DFT results

r2SCAN meta-GGA gives orthorhombic titanium monoboride (space group Pnma) a CIE 1976 lightness of 74, a CIE a* of 1, a CIE 1976 b* coordinate of 1 and a C* (CIELAB color) of 1. r2SCAN meta-GGA predicts that orthorhombic Al$_3$Nb$_{12}$Ta (space group Pmmm) has a CIE 1976 lightness of 82, a CIE a* of 0.00, a CIE 1976 b* coordinate of 3 and a C* (CIELAB color) of 3. r2SCAN meta-GGA predicts that Ca3Rh2Ga4 (space group C2/m) has a CIE 1976 lightness of 77, a CIE a* of -1, a CIE 1976 b* coordinate of 2 and a C* (CIELAB color) of 3. r2SCAN meta-GGA gives tetragonal Pt$_7$V (space group I4/mmm) a CIE 1976 lightness of 87, a CIE a* of 1, a CIE 1976 b* coordinate of 2 and a C* (CIELAB color) of 2. r2SCAN meta-GGA gives hexagonal Ni$_3$Y$_2$Ge (space group P6$_3$/mmc) a CIE 1976 lightness of 79, a CIE a* of 1, a CIE 1976 b* coordinate of 0.00 and a C* (CIELAB color) of 1. r2SCAN meta-GGA predicts that tetragonal GaCo$_2$FeN (space group P4/mmm) has a CIE 1976 lightness of 75, a CIE a* of -2, a CIE 1976 b* coordinate of 6 and a C* (CIELAB color) of 7. r2SCAN meta-GGA predicts that cubic RuVTa$_2$ (space group Fm$\bar{3}$m) has a CIE 1976 lightness of 82, a CIE a* of -2, a CIE 1976 b* coordinate of 1 and a C* (CIELAB color) of 2. r2SCAN meta-GGA predicts that Y3Pt2AuIn3 (space group P-62m) has a CIE 1976 lightness of 79, a CIE a* of -3, a CIE 1976 b* coordinate of 6 and a C* (CIELAB color) of 7. r2SCAN meta-GGA gives monoclinic ZnPdCa$_2$ (space group P2$_1$/m) a CIE 1976 lightness of 85, a CIE a* of -5, a CIE 1976 b* coordinate of 10 and a C* (CIELAB color) of 11. r2SCAN+rVV10 gives rhombohedral Ni$_2$Ba$_2$Si (space group R$\bar{3}$m) a CIE 1976 lightness of 73, a CIE a* of 2, a CIE 1976 b* coordinate of 1 and a C* (CIELAB color) of 2. r2SCAN meta-GGA predicts that rhombohedral BiPd$_2$As (space group R$\bar{3}$m) has a CIE 1976 lightness of 83, a CIE a* of 4, a CIE 1976 b* coordinate of 6 and a C* (CIELAB color) of 7. r2SCAN+rVV10 gives orthorhombic CuTlTeSe$_3$ (space group Cmcm) a CIE 1976 lightness of 77, a CIE a* of 1, a CIE 1976 b* coordinate of 3 and a C* (CIELAB color) of 3. r2SCAN meta-GGA gives hexagonal In$_3$Mn$_2$Hf$_3$ (space group P$\bar{6}$2m) a CIE 1976 lightness of 76, a CIE a* of 3, a CIE 1976 b* coordinate of 2 and a C* (CIELAB color) of 3. r2SCAN meta-GGA gives hexagonal Ga$_3$IrSc$_8$ (space group P6$_3$mc) a CIE 1976 lightness of 77, a CIE a* of -2, a CIE 1976 b* coordinate of 6 and a C* (CIELAB color) of 6. r2SCAN meta-GGA predicts that orthorhombic RhPdNiS$_4$ (space group Imma) has a CIE 1976 lightness of 73, a CIE a* of 2, a CIE 1976 b* coordinate of -2 and a C* (CIELAB color) of 3. r2SCAN meta-GGA predicts that orthorhombic AuAg$_5$ (space group Cmmm) has a CIE 1976 lightness of 98, a CIE a* of -3, a CIE 1976 b* coordinate of 8 and a C* (CIELAB color) of 9.